Crystal & Space group & Functional & Result \\
\hline
almandine (Fe3Al2Si3O12) & - & RPBE & unit cell volume 1624 Å³; number of atoms in the cell 160; volume per atom 10.15 Å³ \\
Rb2PH2 & Cm & r²SCAN & unit cell volume 535.4 Å³; number of formula units Z 4; volume per atom 26.77 Å³ \\
Ir2B3C & Pmn21, orthorhombic & PET-OMat-S (machine-learned potential) & unit cell volume (Z = 2) 126.0 Å³; volume per atom 10.50 Å³ \\
FeNi & Pm-3m & LDA & unit cell volume 21.28 Å³; number of formula units Z 1 \\